PBEsol gives Cu4La3Ge4 [Immm, #71] a total magnetic moment per formula unit of 0.00 μB. HSE06 gives L21 AlCo2Zr (remark: other calculations of this phase find no net moment) a total magnetic moment per formula unit of 1.09 μB. r2SCAN+rVV10 predicts that Sc2BiAc3S6 [Cmc2_1, #36] has a total magnetic moment per formula unit of 0.00 μB. r2SCAN predicts that ThCu5 [F-43m] has a total magnetic moment per formula unit of 0.00 μB. r2SCAN gives Pt5IrNi2 [Pbam, #55] a total magnetic moment per formula unit of 0.00 μB. BLYP predicts that Zn3Pt6Mo2Cr [Cmmm, #65] (remark: not the ground state) has a total magnetic moment per formula unit of 3.09 μB. r2SCAN gives Al2SiO5 [C2/c, #15] a total magnetic moment per formula unit of 0.00 μB. r2SCAN+D4 predicts that Li2V4O11 [C2] has a total magnetic moment per formula unit of 0.00 μB. r2SCAN predicts that Zn2Ir2B [Amm2, #38] has a total magnetic moment per formula unit of 0.00 μB. HSEsol gives LiBaInP2 [P21/c] a total magnetic moment per formula unit of 0.00 μB. r2SCAN+rVV10 predicts that NiPtIr4 [Pm, #6] (remark: another spin order may be lower) has a total magnetic moment per formula unit of 2.22 μB. r2SCAN gives AlZnON [Pca2_1, #29] a total magnetic moment per formula unit of 0.00 μB. PBEsol gives In2FeF4 [I4/mmm] (remark: other calculations of this phase find no net moment) a total magnetic moment per formula unit of 4.00 μB. r2SCAN gives Fe2SmC2 [I4/mmm, #139] (remark: doubtful; another spin order may be lower) a total magnetic moment per formula unit of 4.68 μB. PBEsol+U predicts that EuSi2 [P6/mmm, #191] (remark: not the ground state) has a total magnetic moment per formula unit of 7.00 μB. r2SCAN gives Zr3Ni3Sb4 [I-43d] a total magnetic moment per formula unit of 0.00 μB. r2SCAN+SOC gives In2Ni2Co [P3m1, #156] (remark: another spin order may be lower) a total magnetic moment per formula unit of 2.26 μB. r2SCAN predicts that Ga3Nb5 [I4/mcm, #140] has a total magnetic moment per formula unit of 0.00 μB. r2SCAN+rVV10 predicts that RhFe3 [Fm-3m, #225] has a total magnetic moment per formula unit of 9.51 μB. r2SCAN+rVV10 gives Be4LaNaN4 [I4/mcm, #140] a total magnetic moment per formula unit of 0.00 μB. r2SCAN predicts that U6Mn [I4/mcm] has a total magnetic moment per formula unit of 1.93 μB. HSEsol predicts that ZnAuNd2Si2 [P-6m2, #187] (remark: another spin order may be lower) has a total magnetic moment per formula unit of 7.33 μB. r2SCAN predicts that NaVOF3 [C2/m] (remark: another spin order may be lower) has a total magnetic moment per formula unit of 1.00 μB. r2SCAN predicts that Co4ZrSc [F-43m, #216] has a total magnetic moment per formula unit of 3.77 μB. r2SCAN+rVV10 gives SnHfZn2N4 [I-4, #82] a total magnetic moment per formula unit of 0.00 μB. r2SCAN+U predicts that VInO3 [R3c, #161] has a total magnetic moment per formula unit of 2.0 μB. r2SCAN+U predicts that Sr2GdCu2NbO8 [I4/mcm] has a total magnetic moment per formula unit of 0.00 μB. HSEsol gives monoclinic WZnO4 a total magnetic moment per formula unit of 0.00 μB. r2SCAN gives AlNi4Mn3 [P4/mmm, #123] (remark: the magnetic order is undecided) a total magnetic moment per formula unit of 0.00 μB. r2SCAN predicts that AgPd2CoMg4 [R-3m, #166] (remark: not the ground state) has a total magnetic moment per formula unit of 1.61 μB. PBEsol+SOC predicts that M-type TaGdO4 (remark: other calculations of this phase find no net moment) has a total magnetic moment per formula unit of 6.95 μB. r2SCAN gives V4SiSe8 [F-43m] (remark: other calculations of this phase find no net moment) a total magnetic moment per formula unit of 7.76 μB.